Computed values

La₂Ni₃IrSi₄ [P-4m2]
functional: r2SCAN meta-GGA
magnetic moment: 0.00 μ_B/atom